First-principles data

Q: What does r²SCAN give for NaSbS2 (space group C2/m)?
A: The unit cell volume is 371.8 Å³ and the number of formula units Z is 4.

Task: estimate the vdW-DF3-opt1 result for YTiN2 (space group C2/m).
Answer: cell volume V 92.48 Å³, number of atoms in the cell 8 and volume per atom 11.56 Å³

Task: estimate the GGA-PBEsol result for cubic WNaO3.
Answer: cell volume V 58.57 Å³ and number of formula units Z 1

Task: estimate the r2SCAN+rVV10 result for NbS2Cl2 (space group C2/m).
Answer: unit-cell volume (Z = 4) 433.0 Å³

Task: estimate the MS-PBEl result for ZnRh2Ge (space group P4/mmm).
Answer: unit-cell volume (Z = 1) 54.29 Å³

Q: What does r2SCAN+D3(BJ) give for YZrC2 (space group P4/mmm)?
A: The unit-cell volume is 57.42 Å³, the number of atoms in the cell is 4 and the volume per atom is 14.36 Å³.

Task: estimate the r²SCAN result for LaCa2S3 (space group Immm).
Answer: cell volume 287.2 Å³ and number of formula units Z 2

Q: What does r²SCAN give for Cs4Sr3F10 (space group I4/mmm)?
A: The conventional cell volume (Z = 2) is 766.7 Å³.

Task: estimate the r²SCAN result for AlInZn3N4 (space group Pc).
Answer: conventional cell volume (72 atoms) 873.4 Å³

Q: What does r²SCAN give for Sn4Ni3 (space group C2/m)?
A: The unit cell volume (Z = 2) is 248.4 Å³.

Q: What does GGA-PBEsol give for AlAgS2 (space group R3m)?
A: The conventional cell volume (hexagonal axes, Z = 3) is 216.0 Å³.

Q: What does GGA-PBEsol give for InN?
A: The cell volume V is 61.60 Å³, the number of formula units Z is 2 and the volume per atom is 15.40 Å³.

Q: What does LDA give for VNbCs2S4 (space group P-6m2)?
A: The unit cell volume is 163.1 Å³ and the number of formula units Z is 1.

Q: What does GGA-PBE give for RuW3 (space group Pm-3n)?
A: The cell volume is 124.1 Å³ and the number of formula units Z is 2.

Q: What does GGA-PBEsol give for BiRhSe (space group P213)?
A: The cell volume V (12 atoms) is 247.6 Å³.

Task: estimate the r²SCAN result for WVCN (space group Pm).
Answer: volume of the unit cell (8 atoms) 76.30 Å³

Task: estimate the GGA-PBEsol result for MoCr8 (space group I4/mmm).
Answer: volume of the unit cell (18 atoms) 209.9 Å³

Task: estimate the PET-OMAD-S (machine-learned potential) result for AgPd3Ca4 (space group Pmm2).
Answer: unit cell volume (Z = 1) 185.9 Å³ and volume per atom 23.24 Å³

Q: What does PET-MAD-S 1.6 (machine-learned potential) give for In2AsSb (space group R3m)?
A: The volume of the unit cell (hexagonal axes) is 757.9 Å³ and the number of formula units Z is 6.

Q: What does r²SCAN give for NbYN2 (space group R-3m)?
A: The cell volume V (hexagonal axes) is 147.1 Å³ and the number of atoms in the cell is 12.

Task: estimate the GGA-PBEsol result for In2Sc3N5 (space group Immm).
Answer: conventional cell volume (20 atoms) 233.9 Å³

Task: estimate the r2SCAN+rVV10 result for SnY5S5 (space group C2/m).
Answer: unit cell volume (22 atoms) 543.8 Å³

Q: What does PBE+D3(BJ) give for Hg6Au2SO3 (space group Pmm2)?
A: The unit-cell volume (12 atoms) is 246.9 Å³.

Q: What does r2SCAN+rVV10 give for Si2Se (space group P2/c)?
A: The unit-cell volume (6 atoms) is 133.4 Å³ and the volume per atom is 22.24 Å³.